First-principles data

Compound & Symmetry & Functional & E$_{inv}$ (G0W0, negative for inverted bands) [eV] & Energy margin of the class assignment at the G0W0 level [eV] & Lasting inversion energy E$_{inv}$ at the G_0W_0 level [eV] \\
\hline
orthorhombic LiTaNb$_{2}$N$_{4}$ & Pbcn, no. 60 & G0W0@HSE06 with spin-orbit coupling & 0.53 & 0.53 & 0.53 \\